tetragonal MoMnNi14 (P4/mmm, No. 123) / r2SCAN + SOC / spin magnetisation: 0.76 T
CoNi12Ga3 (P4/mmm) / r2SCAN + SOC / spin magnetisation: 0.49 T
tetragonal YTa2Fe3 (P4/mmm, No. 123) / r2SCAN + SOC / spin magnetisation: 0.14 T
tetragonal VPd15Bi4 (P4/mmm, No. 123) / r2SCAN + SOC / spin magnetisation: 0.08 T
Co2Ni6Cu3 (R-3m) / r2SCAN + SOC / spin magnetisation: 0.71 T
orthorhombic MnCo4Ga3 (Pmmm, No. 47) / r2SCAN + SOC / spin magnetisation: 0.63 T
Fr2RbVF6 (R-3m) / r2SCAN + SOC / spin magnetisation: 0.12 T
orthorhombic VNiRuPt (Pmmm, No. 47) / r2SCAN + SOC / spin magnetisation: 0.15 T
Co6NiPt12 (R-3) / r2SCAN + SOC / spin magnetisation: 0.77 T
rhombohedral Fe3InSnS2 (R-3m, No. 166) / r2SCAN + SOC / spin magnetisation: 0.69 T